compound; space group; functional; remark; result
CdMgAl4O8; F-43m; SevenNet-l3i5 (machine-learned potential); -; "unit cell volume 580.0 Å³; number of formula units Z 4"
Y2PS; R-3m; r2SCAN+rVV10; -; volume of the conventional unit cell (hexagonal axes, Z = 3) 262.7 Å³
MgCN2; R-3m; r2SCAN; -; cell volume V (hexagonal axes, 12 atoms) 130.3 Å³
Fr2NbSeI4Cl; I4mm; PET-MAD-S 1.6 (machine-learned potential); -; "cell volume (Z = 2) 732.5 Å³; volume per atom 40.70 Å³"
MgSc4Ag; P4/mmm; r2SCAN; -; "unit cell volume 138.0 Å³; number of formula units Z 1"
MgPb3Se3Te; R3m; HSE06; -; "conventional cell volume (hexagonal axes) 770.8 Å³; number of atoms in the cell 24"
ZrSi5N8; R-3m; PBEsol; -; "unit cell volume (hexagonal axes, Z = 3) 387.4 Å³; volume per atom 9.223 Å³"
Ti2Zr2Se7Te; Pm; rev-vdW-DF2; -; "unit cell volume 288.0 Å³; number of formula units Z 1; volume per atom 24.00 Å³"
CsH2I; Pmmn; BEEF-vdW; doubtful: it relaxed to a cell whose proportions differ from the given one's by over 8%; "cell volume 280.9 Å³; number of formula units Z 2"
monoclinic GaAlO3; -; r2SCAN; -; volume of the unit cell (Z = 4) 200.2 Å³
rutile NbO2; P42/mnm; PBEsol; -; "unit cell volume 69.82 Å³; number of formula units Z 2"
NaCaB5O6(OH)6·5H2O; P-1; r2SCAN; -; unit cell volume (Z = 2) 670.4 Å³
Ti5ZnGa2; I4/mmm; r2SCAN; -; "unit cell volume 253.5 Å³; number of atoms in the cell 16"
simple cubic Sb; -; PBEsol; -; cell volume V (1 atom) 28.49 Å³
La4MgIn2; R-3m; r2SCAN; -; cell volume V (hexagonal axes, 21 atoms) 703.5 Å³
Rb2PdTe2; Immm; r2SCAN; -; volume of the unit cell (10 atoms) 355.9 Å³
Ga3ScO6; R3; revPBE; -; cell volume V (hexagonal axes, 30 atoms) 325.7 Å³
HoAs2O4I; P4/mmm; PBEsol; -; "unit cell volume 120.2 Å³; number of atoms in the cell 8"
Ag2CrS2F; P-3m1; r2SCAN; -; "unit cell volume 98.46 Å³; number of formula units Z 1"
HfNiPdZn; I-4m2; r2SCAN; -; unit cell volume (8 atoms) 117.8 Å³
CsTlLi2Sn2S4; Cm; HSE06; doubtful: it relaxed to a cell whose proportions differ from the given one's by over 8%; conventional cell volume (20 atoms) 579.7 Å³
GaAl2N3; P3m1; mBEEF; doubtful: the cell isn't fully relaxed; "unit cell volume (6 atoms) 63.80 Å³; volume per atom 10.63 Å³"
LiTmSiO4; Pnma; r2SCAN; -; "unit cell volume 324.5 Å³; number of atoms in the cell 28"
LiAlGeSiN4; Pc; r2SCAN; -; "cell volume V (Z = 4) 326.1 Å³; volume per atom 10.19 Å³"
MgSc2Te4; C2/m; r2SCAN+rVV10; -; "volume of the unit cell 402.4 Å³; number of atoms in the cell 14"
B2 LiAl; -; PBEsol; -; volume of the conventional unit cell (2 atoms) 30.30 Å³
ScNi4B2; Cmmm; r2SCAN; -; cell volume V (14 atoms) 142.4 Å³
Hf2TiS6; C2/m; rev-vdW-DF2; -; unit-cell volume (Z = 2) 376.7 Å³
FeZnSn2O6; R3; SevenNet-l3i5 (machine-learned potential); -; "conventional cell volume (hexagonal axes, Z = 3) 361.3 Å³; volume per atom 12.04 Å³"
Fe2Co3Sn; P-3m1; SevenNet-l3i5 (machine-learned potential); -; volume of the conventional unit cell (Z = 1) 76.57 Å³
FeGeF6; P-1; r2SCAN+U; -; "unit cell volume 97.60 Å³; number of formula units Z 1"
FeSi-type CoSi; -; PBE; -; "cell volume (Z = 4) 87.60 Å³; volume per atom 10.95 Å³"